crystal  space group  method  nearest neighbours (Ni–Al) [Å]  nearest neighbours (Pd–Al) [Å]  nearest neighbours (Hf–Pd) [Å]
Al1 Hf1 Ni1 Pd1  P6₃mc  r2SCAN  2.47  2.54  2.76